Computed values

Mg3CdO4 in Pmn21 was studied in HSE06, where its unit cell volume equals 204.8 Å³, its number of formula units Z equals 2 and its volume per atom equals 12.80 Å³.

Within PBEsol, InPd2Sr in P6_3/mmc is found to have a unit cell volume (Z = 2) of 183.7 Å³.

Within r2SCAN, Pt3Fe2Mn in P2/m (remark: not the ground state) is found to have a unit cell volume of 85.67 Å³ and a number of atoms in the cell of 6.

Within r2SCAN, Fe4SrLiSi4 in P4/mmm is found to have a unit cell volume of 155.0 Å³ and a number of formula units Z of 1.

ZrSi2Ge3 in P3m1 was studied in MS-B86bl (remark: doubtful: the cell isn't fully relaxed), where its unit cell volume (Z = 2) equals 286.4 Å³.

Within PBEsol, Sn2AuNi3 in P6/mmm is found to have a unit cell volume (6 atoms) of 98.19 Å³ and a volume per atom of 16.37 Å³.

Within SevenNet-0 (machine-learned potential), Pt5W in R32 is found to have a unit cell volume (hexagonal axes) of 282.5 Å³ and a number of atoms in the cell of 18.

Pb2ZrTiO6 in P4mm was studied in SevenNet-l3i5+D3(BJ) (machine-learned potential), where its unit cell volume equals 139.1 Å³, its number of atoms in the cell equals 10 and its volume per atom equals 13.91 Å³.